crystal, space group, system, theory, remark, result
orthorhombic calcium bismuth tantalate, -, conduction-band electrons, r²SCAN + SOC, -, Seebeck coefficient at 600 K (doping 1e+18 per cm³) -626 μV/K; Seebeck coefficient at 600 K (doping 1e+19 per cm³) -428 μV/K; Seebeck coefficient at 600 K (doping 1e+20 per cm³) -237 μV/K; Seebeck coefficient at 600 K (doping 1e+21 per cm³) -99 μV/K
Sc2SiS, R-3m, p-type carriers, HSE06 + SOC, -, Seebeck coefficient at 600 K (doping 1e+18 per cm³) -8 μV/K; Seebeck coefficient at 600 K (doping 1e+19 per cm³) -8 μV/K; Seebeck coefficient at 600 K (doping 1e+20 per cm³) -8 μV/K; Seebeck coefficient at 600 K (doping 1e+21 per cm³) -5 μV/K
enargite-type copper selenophosphate, -, conduction-band electrons, HSE06 + SOC, -, Seebeck coefficient at 600 K (doping 1e+18 per cm³) -559 μV/K; Seebeck coefficient at 600 K (doping 1e+19 per cm³) -366 μV/K; Seebeck coefficient at 600 K (doping 1e+20 per cm³) -199 μV/K; Seebeck coefficient at 600 K (doping 1e+21 per cm³) -86 μV/K
BiAuOS, C2/m, conduction-band electrons, r²SCAN + SOC, "The undoped crystal's own electrons and holes change the coefficient by 10 μV/K or more up to 10¹⁹ per cm³ at 300 K, up to 10²⁰ at 600 K and up to 10²⁰ at 900 K, and the second set's often at heavier doping and lower temperature too. Those values, of which some even have their sign reversed, hang on the overlap, and on giving electrons and holes the same relaxation time. r2SCAN can close a real gap. HSE06 gives these bands a gap of 0.03 eV", Seebeck coefficient at 600 K (doping 1e+18 per cm³) 50 μV/K; Seebeck coefficient at 600 K (doping 1e+19 per cm³) 45 μV/K; Seebeck coefficient at 600 K (doping 1e+20 per cm³) -21 μV/K
KSb2, C2/m, electrons, HSE06 + SOC, -, Seebeck coefficient at 600 K (doping 1e+18 per cm³) -442 μV/K; Seebeck coefficient at 600 K (doping 1e+19 per cm³) -261 μV/K; Seebeck coefficient at 600 K (doping 1e+20 per cm³) -135 μV/K; Seebeck coefficient at 600 K (doping 1e+21 per cm³) -58 μV/K
Al5O6(BO3), Cmc21, conduction-band electrons, HSE06 + SOC, -, Seebeck coefficient at 600 K (doping 1e+18 per cm³) -492 μV/K; Seebeck coefficient at 600 K (doping 1e+19 per cm³) -296 μV/K; Seebeck coefficient at 600 K (doping 1e+20 per cm³) -122 μV/K
Ba2HfSe4, I4/mmm, conduction-band electrons, r²SCAN + SOC, "The undoped crystal's own electrons and holes change the coefficient by 10 μV/K or more up to 10¹⁸ per cm³ at 900 K, and the second set's often at heavier doping and lower temperature too. Those values hang on the gap, and on giving electrons and holes the same relaxation time. r2SCAN usually makes a gap too narrow. HSE06 gives these bands a gap of 1.12 eV", Seebeck coefficient at 600 K (doping 1e+18 per cm³) -491 μV/K; Seebeck coefficient at 600 K (doping 1e+19 per cm³) -294 μV/K; Seebeck coefficient at 600 K (doping 1e+20 per cm³) -104 μV/K
BaPtAs, P213, holes, r²SCAN + SOC, "The undoped crystal's own electrons and holes change the coefficient by 10 μV/K or more up to 10²¹ per cm³ at 300 K, up to 10²¹ at 600 K and up to 10²¹ at 900 K, and the second set's often at heavier doping and lower temperature too. Those values, of which some even have their sign reversed, hang on the overlap, and on giving electrons and holes the same relaxation time. r2SCAN can close a real gap. HSE06 gives these bands no gap", Seebeck coefficient at 600 K (doping 1e+18 per cm³) 9 μV/K; Seebeck coefficient at 600 K (doping 1e+19 per cm³) 9 μV/K; Seebeck coefficient at 600 K (doping 1e+20 per cm³) 12 μV/K; Seebeck coefficient at 600 K (doping 1e+21 per cm³) 23 μV/K
half-Heusler LiInSn, -, conduction-band electrons, HSE06 + SOC, -, Seebeck coefficient at 600 K (doping 1e+18 per cm³) -49 μV/K; Seebeck coefficient at 600 K (doping 1e+19 per cm³) -54 μV/K; Seebeck coefficient at 600 K (doping 1e+20 per cm³) -80 μV/K; Seebeck coefficient at 600 K (doping 1e+21 per cm³) -65 μV/K
Na2Ti3O7-type lithium trititanate, -, p-type carriers, r²SCAN + SOC, "The holes are so heavy that they may hop rather than move in bands, which the calculation assumes", Seebeck coefficient at 600 K (doping 1e+18 per cm³) 829 μV/K; Seebeck coefficient at 600 K (doping 1e+19 per cm³) 630 μV/K; Seebeck coefficient at 600 K (doping 1e+20 per cm³) 432 μV/K; Seebeck coefficient at 600 K (doping 1e+21 per cm³) 234 μV/K
Ba8Bi4OF2, I4/mmm, p-type carriers, r²SCAN + SOC, "The undoped crystal's own electrons and holes change the coefficient by 10 μV/K or more up to 10¹⁹ per cm³ at 300 K, up to 10¹⁹ at 600 K and up to 10²⁰ at 900 K, and the second set's often at heavier doping and lower temperature too. Those values hang on the gap, and on giving electrons and holes the same relaxation time. r2SCAN usually makes a gap too narrow. HSE06 gives these bands a gap of 0.38 eV", Seebeck coefficient at 600 K (doping 1e+18 per cm³) 62 μV/K; Seebeck coefficient at 600 K (doping 1e+19 per cm³) 91 μV/K; Seebeck coefficient at 600 K (doping 1e+20 per cm³) 90 μV/K
β-sodium disulfide, P63/mmc, conduction-band electrons, HSE06 + SOC, -, Seebeck coefficient at 600 K (doping 1e+18 per cm³) -510 μV/K; Seebeck coefficient at 600 K (doping 1e+19 per cm³) -314 μV/K; Seebeck coefficient at 600 K (doping 1e+20 per cm³) -138 μV/K
Al(OH)2Cl·2H2O, C2/c, conduction-band electrons, HSE06 + SOC, -, Seebeck coefficient at 600 K (doping 1e+18 per cm³) -490 μV/K; Seebeck coefficient at 600 K (doping 1e+19 per cm³) -295 μV/K; Seebeck coefficient at 600 K (doping 1e+20 per cm³) -122 μV/K
K3(B12H12)I, R-3m, p-type carriers, r²SCAN + SOC, -, Seebeck coefficient at 600 K (doping 1e+18 per cm³) 749 μV/K; Seebeck coefficient at 600 K (doping 1e+19 per cm³) 551 μV/K; Seebeck coefficient at 600 K (doping 1e+20 per cm³) 352 μV/K; Seebeck coefficient at 600 K (doping 1e+21 per cm³) 151 μV/K
Ca2GeO4, Pnma, electrons, r²SCAN + SOC, -, Seebeck coefficient at 600 K (doping 1e+18 per cm³) -486 μV/K; Seebeck coefficient at 600 K (doping 1e+19 per cm³) -291 μV/K; Seebeck coefficient at 600 K (doping 1e+20 per cm³) -120 μV/K
Ba2Ca2BiSbS, I4mm, p-type carriers, r²SCAN + SOC, "The undoped crystal's own electrons and holes change the coefficient by 10 μV/K or more up to 10¹⁸ per cm³ at 600 K and up to 10¹⁹ at 900 K, and the second set's often at heavier doping and lower temperature too. Those values hang on the gap, and on giving electrons and holes the same relaxation time. r2SCAN usually makes a gap too narrow. HSE06 gives these bands a gap of 0.56 eV", Seebeck coefficient at 600 K (doping 1e+18 per cm³) 364 μV/K; Seebeck coefficient at 600 K (doping 1e+19 per cm³) 304 μV/K; Seebeck coefficient at 600 K (doping 1e+20 per cm³) 136 μV/K; Seebeck coefficient at 600 K (doping 1e+21 per cm³) 36 μV/K
CuIn2PSe2, I-4m2, p-type carriers, r²SCAN + SOC, "The undoped crystal's own electrons and holes change the coefficient by 10 μV/K or more up to 10¹⁸ per cm³ at 300 K, up to 10¹⁹ at 600 K and up to 10²⁰ at 900 K, and the second set's often at heavier doping and lower temperature too. Those values, of which some even have their sign reversed, hang on the gap, and on giving electrons and holes the same relaxation time. r2SCAN usually makes a gap too narrow", Seebeck coefficient at 600 K (doping 1e+18 per cm³) -87 μV/K; Seebeck coefficient at 600 K (doping 1e+19 per cm³) 122 μV/K; Seebeck coefficient at 600 K (doping 1e+20 per cm³) 273 μV/K; Seebeck coefficient at 600 K (doping 1e+21 per cm³) 119 μV/K
Ba3Mg2Sb4, C2/m, holes, HSE06 + SOC, -, Seebeck coefficient at 600 K (doping 1e+18 per cm³) -17 μV/K; Seebeck coefficient at 600 K (doping 1e+19 per cm³) -8 μV/K; Seebeck coefficient at 600 K (doping 1e+20 per cm³) 59 μV/K
YSbSe3, P21/m, p-type carriers, r²SCAN + SOC, "The undoped crystal's own electrons and holes change the coefficient by 10 μV/K or more up to 10¹⁸ per cm³ at 900 K, and the second set's often at heavier doping and lower temperature too. Those values hang on the gap, and on giving electrons and holes the same relaxation time. r2SCAN usually makes a gap too narrow. HSE06 gives these bands a gap of 1.27 eV", Seebeck coefficient at 600 K (doping 1e+18 per cm³) 567 μV/K; Seebeck coefficient at 600 K (doping 1e+19 per cm³) 370 μV/K; Seebeck coefficient at 600 K (doping 1e+20 per cm³) 184 μV/K; Seebeck coefficient at 600 K (doping 1e+21 per cm³) 56 μV/K
thallium bismuth sulfide, R-3m, p-type carriers, r²SCAN + SOC, "The undoped crystal's own electrons and holes change the coefficient by 10 μV/K or more up to 10¹⁸ per cm³ at 300 K, up to 10¹⁹ at 600 K and up to 10¹⁹ at 900 K, and the second set's often at heavier doping and lower temperature too. Those values, of which some even have their sign reversed, hang on the gap, and on giving electrons and holes the same relaxation time. r2SCAN usually makes a gap too narrow. HSE06 gives these bands a gap of 0.27 eV", Seebeck coefficient at 600 K (doping 1e+18 per cm³) 57 μV/K; Seebeck coefficient at 600 K (doping 1e+19 per cm³) 211 μV/K; Seebeck coefficient at 600 K (doping 1e+20 per cm³) 155 μV/K; Seebeck coefficient at 600 K (doping 1e+21 per cm³) 88 μV/K
titanium triselenide, P21/m, conduction-band electrons, HSE06 + SOC, -, Seebeck coefficient at 600 K (doping 1e+18 per cm³) -348 μV/K; Seebeck coefficient at 600 K (doping 1e+19 per cm³) -458 μV/K; Seebeck coefficient at 600 K (doping 1e+20 per cm³) -276 μV/K; Seebeck coefficient at 600 K (doping 1e+21 per cm³) -112 μV/K
cubic double perovskite strontium aluminum niobate, -, p-type carriers, HSE06 + SOC, -, Seebeck coefficient at 600 K (doping 1e+18 per cm³) 796 μV/K; Seebeck coefficient at 600 K (doping 1e+19 per cm³) 597 μV/K; Seebeck coefficient at 600 K (doping 1e+20 per cm³) 400 μV/K; Seebeck coefficient at 600 K (doping 1e+21 per cm³) 208 μV/K
Ca2GaNbO6, C2/m, conduction-band electrons, HSE06 + SOC, -, Seebeck coefficient at 600 K (doping 1e+18 per cm³) -702 μV/K; Seebeck coefficient at 600 K (doping 1e+19 per cm³) -505 μV/K; Seebeck coefficient at 600 K (doping 1e+20 per cm³) -314 μV/K; Seebeck coefficient at 600 K (doping 1e+21 per cm³) -156 μV/K
silver thiophosphate, P-43n, p-type carriers, r²SCAN + SOC, "The undoped crystal's own electrons and holes change the coefficient by 10 μV/K or more up to 10¹⁸ per cm³ at 900 K, and the second set's often at heavier doping and lower temperature too. Those values hang on the gap, and on giving electrons and holes the same relaxation time. r2SCAN usually makes a gap too narrow. HSE06 gives these bands a gap of 1.86 eV", Seebeck coefficient at 600 K (doping 1e+18 per cm³) 717 μV/K; Seebeck coefficient at 600 K (doping 1e+19 per cm³) 518 μV/K; Seebeck coefficient at 600 K (doping 1e+20 per cm³) 322 μV/K; Seebeck coefficient at 600 K (doping 1e+21 per cm³) 139 μV/K
Ba2Mg3F10, C2/m, p-type carriers, HSE06 + SOC, "The holes are so heavy that they may hop rather than move in bands, which the calculation assumes", Seebeck coefficient at 600 K (doping 1e+18 per cm³) 814 μV/K; Seebeck coefficient at 600 K (doping 1e+19 per cm³) 616 μV/K; Seebeck coefficient at 600 K (doping 1e+20 per cm³) 418 μV/K; Seebeck coefficient at 600 K (doping 1e+21 per cm³) 222 μV/K
Mg2HfZrN4, P2/m, conduction-band electrons, r²SCAN + SOC, -, Seebeck coefficient at 600 K (doping 1e+18 per cm³) -583 μV/K; Seebeck coefficient at 600 K (doping 1e+19 per cm³) -386 μV/K; Seebeck coefficient at 600 K (doping 1e+20 per cm³) -199 μV/K; Seebeck coefficient at 600 K (doping 1e+21 per cm³) -63 μV/K
Ag2BiO3, Pnn2, holes, HSE06 + SOC, -, Seebeck coefficient at 600 K (doping 1e+18 per cm³) 604 μV/K; Seebeck coefficient at 600 K (doping 1e+19 per cm³) 407 μV/K; Seebeck coefficient at 600 K (doping 1e+20 per cm³) 218 μV/K; Seebeck coefficient at 600 K (doping 1e+21 per cm³) 84 μV/K
half-Heusler HoNiSb, -, conduction-band electrons, r²SCAN + SOC, "The undoped crystal's own electrons and holes change the coefficient by 10 μV/K or more up to 10¹⁹ per cm³ at 600 K and up to 10²⁰ at 900 K, and the second set's often at heavier doping and lower temperature too. Those values, of which some even have their sign reversed, hang on the gap, and on giving electrons and holes the same relaxation time. In the DFT code and without spin-orbit coupling, HSE06 gives these bands a gap of 0.44 eV", Seebeck coefficient at 600 K (doping 1e+18 per cm³) -14 μV/K; Seebeck coefficient at 600 K (doping 1e+19 per cm³) -371 μV/K; Seebeck coefficient at 600 K (doping 1e+20 per cm³) -291 μV/K; Seebeck coefficient at 600 K (doping 1e+21 per cm³) -111 μV/K
strontium metaniobate, C2/m, p-type carriers, HSE06 + SOC, -, Seebeck coefficient at 600 K (doping 1e+18 per cm³) 821 μV/K; Seebeck coefficient at 600 K (doping 1e+19 per cm³) 623 μV/K; Seebeck coefficient at 600 K (doping 1e+20 per cm³) 425 μV/K; Seebeck coefficient at 600 K (doping 1e+21 per cm³) 234 μV/K
layered double perovskite Cs4CdSb2Cl12, -, conduction-band electrons, r²SCAN + SOC, -, Seebeck coefficient at 600 K (doping 1e+18 per cm³) -595 μV/K; Seebeck coefficient at 600 K (doping 1e+19 per cm³) -398 μV/K; Seebeck coefficient at 600 K (doping 1e+20 per cm³) -205 μV/K; Seebeck coefficient at 600 K (doping 1e+21 per cm³) -30 μV/K
yttrium dititanate, Cmc21, conduction-band electrons, r²SCAN + SOC, -, Seebeck coefficient at 600 K (doping 1e+18 per cm³) -768 μV/K; Seebeck coefficient at 600 K (doping 1e+19 per cm³) -570 μV/K; Seebeck coefficient at 600 K (doping 1e+20 per cm³) -371 μV/K; Seebeck coefficient at 600 K (doping 1e+21 per cm³) -168 μV/K